First-principles data

| Compound | Symmetry | Case | Functional | Temperature of the first symmetry change of the time-averaged structure in molecular dynamics with a DFT-corrected potential [K] |
|---|---|---|---|---|
| TlCu5Se3 | P4/mmm | temperature: 800 | PET-MAD corrected by r²SCAN, by heating in classical dynamics | 525 |